Calculated properties

formula; space group; system; theory; result
LuAgPb; P-62m; (10-10) surface, ending in half a plane of LuAgPb over Ag; r2SCAN meta-GGA; surface energy per unit area 1.03 J m-2
Mg2Rh; No. 63; -; r2SCAN meta-GGA; "spectral width of the indefinite-permittivity range 0.00 eV; absorptive part ε_2 of the interband dielectric function averaged from 800 to 2500 nm 28"
ZnBeSe2; No. 31; conduction electrons; r²SCAN + SOC; "Seebeck coefficient α for a doping density of 1e+18/cm³ at 900 K -676 μV K⁻¹; Seebeck coefficient α for a doping density of 1e+19/cm³ at 900 K -481 μV K⁻¹; Seebeck coefficient α for a doping density of 1e+20/cm³ at 900 K -304 μV K⁻¹; Seebeck coefficient α for a doping density of 1e+21/cm³ at 900 K -147 μV K⁻¹"
Sr4CuIn3; No. 25; -; r2SCAN meta-GGA; "Sr 4d contribution to N(E_F) in states per eV per Sr atom 0.47; Cu 3d contribution to N(E_F) in states per eV per Cu atom 0.072; In 5s contribution to N(E_F) in states per eV per In atom 0.021; In 5p contribution to N(E_F) in states per eV per In atom 0.66"